Simulation summary

At the r²SCAN level, BaF6Mg2 (Pnma) shows a density of 4.05 g/cm³, an energy above competing phases of 25 meV/atom and a cohesive energy of 5.13 eV/atom.

According to GGA-PBEsol, C2Hf3N3Ti3 (Cm) has a density of 9.63 g/cm³, an energy above competing phases of 52 meV/atom and a states at Fermi level of 0.32 per eV per atom.

At the r²SCAN level, Ba2Cd2Cu2S5 (C2/m) shows a density of 5.10 g/cm³, an energy above competing phases of 9 meV/atom and a cohesive energy of 3.85 eV/atom.

At the r2SCAN+rVV10 level, a-As40Ge25Se35 (remark: a learned potential made the glass) shows a density of 4.625 g/cm³, a Young's modulus of 25.520 GPa, a mean coordination of 2.890, a mean bond length of 2.446 Å and a formation energy of -0.040 eV/atom.

According to r2SCAN+U, CrF5Rb (Pmc2_1) has a density of 3.59 g/cm³.

At the r²SCAN level, LaYH4 (R-3m) shows a density of 4.79 g/cm³, an energy above competing phases of 24 meV/atom, a cohesive energy of 3.64 eV/atom and a states at Fermi level of 0.27 per eV per atom.

At the GGA-PBEsol level, Mo5Ti3 (Cmmm) shows a density of 8.478 g/cm³, a mean distance to the nearest neighbour of 2.694 Å, a lattice constant a of 6.251 Å, a lattice constant b of 8.781 Å, a lattice constant c of 4.448 Å and a mean distance from the Mo site to its first shell of neighbours of 2.853 Å.

According to r²SCAN, Zr3Fe2Ir (P4/mmm) has a density of 9.45 g/cm³.

According to r2SCAN+rVV10, a-Si20S46Te34 (remark: a learned potential made the glass) has a density of 3.406 g/cm³, a Young's modulus of 14.6 GPa, a mean coordination of 2.45, a mean bond length of 2.336 Å and a formation energy of -0.330 eV/atom.

According to r²SCAN, Al2Ba3MoO9 (P-3m1) has a density of 6.323 g/cm³, a mean distance to the nearest neighbour of 2.086 Å, a lattice constant a of 5.584 Å, a lattice constant c of 6.864 Å and a mean distance from Ba to its 12 nearest neighbours of 2.796 Å.

According to r²SCAN, CoTi8V (P4/m) has a density of 5.07 g/cm³, an energy above competing phases of 45 meV/atom, a cohesive energy of 4.73 eV/atom and a states at Fermi level of 1.16 per eV per atom.

According to r²SCAN, Al2CrN2Ti3 (P6_3/mmc) has a density of 4.53 g/cm³, an energy above competing phases of 115 meV/atom, a cohesive energy of 5.37 eV/atom and a states at Fermi level of 0.38 per eV per atom.

At the r2SCAN+rVV10 level, a-Ge43Se38Te19 (remark: a learned potential made the glass) shows a density of 4.893 g/cm³, a Young's modulus of 24.477 GPa, a mean coordination of 2.827, a mean bond length of 2.523 Å and a formation energy of -0.091 eV/atom.

According to r2SCAN+rVV10, Ta2WO7 (P21/c) has a density of 9.31 g/cm³, an energy above competing phases of 15 meV/atom, a cohesive energy of 7.32 eV/atom and a states at Fermi level of 0.06 per eV per atom.

At the GGA-PBEsol level, CoBe3O (P-4m2) shows a density of 4.32 g/cm³, an energy above competing phases of 134 meV/atom and a states at Fermi level of 0.27 per eV per atom.

According to r2SCAN+rVV10, Mg4TeSe3 (P-43m) has a density of 3.46 g/cm³, an energy above competing phases of 32 meV/atom and a cohesive energy of 3.56 eV/atom.

At the r²SCAN level, CdTi2O5 (Cmcm) shows a density of 4.81 g/cm³, an energy above competing phases of 50 meV/atom and a cohesive energy of 5.87 eV/atom.

At the r²SCAN level, C2N2NaW3 (R3m) shows a density of 12.14 g/cm³, an energy above competing phases of 32 meV/atom, a cohesive energy of 6.58 eV/atom and a states at Fermi level of 0.30 per eV per atom.

At the r²SCAN level, PbSr2 (P-62m) shows a density of 5.35 g/cm³, an energy above competing phases of 35 meV/atom, a cohesive energy of 2.82 eV/atom and a states at Fermi level of 0.01 per eV per atom.

According to r2SCAN+rVV10, amorphous 32.8GeO2–30.5SnO2–13In2O3–23.7ZnO (mol%) (remark: a learned potential made the glass) has a density of 5.871 g/cm³, a Young's modulus of 99.725 GPa, a mean coordination of the cations of 5.089, a mean bond length of 2.010 Å and a formation energy of -1.728 eV/atom.

At the GGA-PBEsol level, InNb4Ti (Amm2) shows a density of 8.287 g/cm³, a mean distance to the nearest neighbour of 2.801 Å, a lattice constant a of 4.572 Å, a lattice constant b of 3.487 Å, a lattice constant c of 13.43 Å and a mean distance from Nb to its 12 nearest neighbours of 2.970 Å.

At the r²SCAN level, Co2GaIn4Zr4 (P2/m) shows a density of 7.76 g/cm³, an energy above competing phases of 33 meV/atom, a cohesive energy of 4.47 eV/atom and a states at Fermi level of 0.35 per eV per atom.

At the a learned potential level, a-Ge14As10Se76 shows a density of 4.063 g/cm³, a number density of 31.499 atoms/nm³ and a mean coordination of 2.382.

According to r²SCAN, tetrairon nitride (R-3m) has a density of 7.25 g/cm³, an energy above competing phases of 226 meV/atom, a cohesive energy of 4.54 eV/atom and a states at Fermi level of 0.67 per eV per atom. Experiment gives Fe4N (roaldite, γ', Pm-3m) a density of 7.21 g/cm³.